First-principles data

We ran r2SCAN on ThCu2P2 (space group P-3m1) and found that its S_vib at 50 K is 17.5 J/(mol K), its S_vib at 100 K is 55.5 J/(mol K), its S_vib at 200 K is 119.0 J/(mol K), its S_vib at 298 K is 163.5 J/(mol K), its S_vib at 600 K is 247.0 J/(mol K) and its S_vib at 1000 K is 310.0 J/(mol K). When HgZn3O4 (space group Pmn21) is calculated with r2SCAN, the S_vib at 50 K is 28.0 J/(mol K), the S_vib at 100 K is 71.2 J/(mol K), the S_vib at 200 K is 147.2 J/(mol K), the S_vib at 298 K is 208.0 J/(mol K), the S_vib at 600 K is 333.6 J/(mol K) and the S_vib at 1000 K is 432.0 J/(mol K). When Rb2IrF6 (space group P-3m1) is calculated with r2SCAN, the S_vib at 50 K is 45.0 J/(mol K), the S_vib at 100 K is 112.5 J/(mol K), the S_vib at 200 K is 216.9 J/(mol K), the S_vib at 298 K is 291.6 J/(mol K), the S_vib at 600 K is 437.4 J/(mol K) and the S_vib at 1000 K is 549.9 J/(mol K). When orthorhombic KGaH4 (potassium gallium hydride) (space group Pnma, No. 62) is calculated with r2SCAN, the S_vib at 50 K is 20.4 J/(mol K), the S_vib at 100 K is 48.6 J/(mol K), the S_vib at 200 K is 89.4 J/(mol K), the S_vib at 298 K is 120.0 J/(mol K), the S_vib at 600 K is 189.0 J/(mol K) and the S_vib at 1000 K is 251.4 J/(mol K).